Simulation summary

HSE06 hybrid DFT gives a Bi_Ga center in GaN (remark: further charges may be stable) a transition level above valence band (+2/+1) of 1.37 eV, a transition level below conduction band (+2/+1) of 1.82 eV, a transition level above valence band (+1/0) of 2.03 eV and a transition level below conduction band (+1/0) of 1.17 eV.
DD-RSH-CAM predicts that a H_i center in Mg4ZnSe5 (R3m) has a transition level above valence band (+1/-1) of 2.36 eV and a transition level below conduction band (+1/-1) of 1.65 eV.
r²SCAN with HSE06 band edges gives an O_i center in CaMgP2O7 (P-1) a transition level above valence band (-1/-2) of 3.04 eV and a transition level below conduction band (-1/-2) of 4.17 eV.
r²SCAN with HSE06 band edges gives interstitial Si in K2NiF4-type Ca2SiO4 (I4/mmm) a transition level above valence band (+4/0) of 3.55 eV, a transition level below conduction band (+4/0) of 2.58 eV, a transition level above valence band (0/-1) of 3.79 eV, a transition level below conduction band (0/-1) of 2.34 eV, a transition level above valence band (-1/-2) of 4.73 eV and a transition level below conduction band (-1/-2) of 1.40 eV.
HSE06 hybrid DFT gives the F_O-Nb_Zr associate in baddeleyite (ZrO2) a transition level above valence band (+2/+1) of 3.48 eV, a transition level below conduction band (+2/+1) of 1.73 eV, a transition level above valence band (+1/0) of 4.08 eV and a transition level below conduction band (+1/0) of 1.13 eV.
HSE06 hybrid DFT predicts that the C_Si-Cu_i associate in low quartz (SiO2) (remark: C_Si–Cu_i(-2) can rearrange into a lower defect; the host may rearrange around C_Si–Cu_i(-2); some electrons of C_Si–Cu_i(-2) may be the host's own; C_Si–Cu_i(-3) can rearrange into a lower defect; the host may rearrange around C_Si–Cu_i(-3); some electrons of C_Si–Cu_i(-3) may be the host's own; C_Si–Cu_i(-3) may not be converged; C_Si–Cu_i can rearrange into a lower defect) has a transition level above valence band (-2/-3) of 7.71 eV and a transition level below conduction band (-2/-3) of 0.08 eV.
r²SCAN+rVV10 with HSE06 band edges gives an O_F center in AsSF (P2_1/m) (remark: further charges may be stable) a transition level above valence band (0/-1) of 1.26 eV and a transition level below conduction band (0/-1) of 2.18 eV.
r²SCAN+rVV10 with HSE06 band edges gives an O_As center in SrAs (P-62m) (4h site at (1/3, 2/3, 0.21)) (remark: further charges may be stable) a transition level above valence band (0/-1) of 0.14 eV and a transition level below conduction band (0/-1) of 0.51 eV.
r²SCAN+rVV10 with HSE06 band edges gives a La_Ba center in BaTb2S4 (Pnma) (remark: 4f levels left out) a transition level above valence band (+1/0) of 2.55 eV and a transition level below conduction band (+1/0) of 0.03 eV.
HSE06 hybrid DFT predicts that a N_Se center in Al2GeSe (I-42d) has a transition level above valence band (0/-1) of 0.05 eV and a transition level below conduction band (0/-1) of 1.76 eV.
PBE0 predicts that the F_O-v_O associate in alpha-quartz GeO2 has a transition level above valence band (+1/-1) of 4.53 eV.
r²SCAN with HSE06 band edges predicts that a Cr_W center in Y6WO12 (R-3) (remark: further charges may be stable) has a transition level above valence band (-1/-2) of 2.11 eV, a transition level below conduction band (-1/-2) of 2.43 eV, a transition level above valence band (-2/-3) of 2.85 eV and a transition level below conduction band (-2/-3) of 1.69 eV.
HSE06 hybrid DFT gives the v_S-v_Zn associate in zinc-blende ZnS (F-43m) a transition level above valence band (0/-2) of 2.33 eV and a transition level below conduction band (0/-2) of 1.05 eV.
r²SCAN+rVV10 with HSE06 band edges predicts that an Al_Zn center in Cd2ZnSe2S (Cmc2_1) has a transition level above valence band (+1/0) of 2.00 eV and a transition level below conduction band (+1/0) of 0.02 eV.
HSE06 hybrid DFT predicts that interstitial Ti in amorphous TiO2 (mean over sites) (remark: this method failed its lab check; a learned potential made the glass; the carrier often lies away from the defect) has a transition level above valence band (+4/+2) of 3.31 eV, a transition level below conduction band (+4/+2) of 0.93 eV, a transition level above valence band (+3/+1) of 3.42 eV and a transition level below conduction band (+3/+1) of 0.82 eV.
r²SCAN with HSE06 band edges predicts that a La_Hf center in LaCuHf2N4 (Cmcm) has a transition level above valence band (0/-1) of 0.00 eV and a transition level below conduction band (0/-1) of 1.00 eV.